Computed values

C14H10Co2O10 in P-1 by r²SCAN+rVV10 -> cell volume per atom 11.6 Å3/atom
WTa2Mo2C5 in R3m by PET-OMAD-S (machine-learned potential) -> cell volume per atom 10.5 Å3/atom
VSe2 (vanadium diselenide) in P-3m1 by r²SCAN+D3(BJ) (remark: doubtful) -> cell volume per atom 20.3 Å3/atom
Nd3NS3 in Pnma by DFT-r2SCAN -> cell volume per atom 23.3 Å3/atom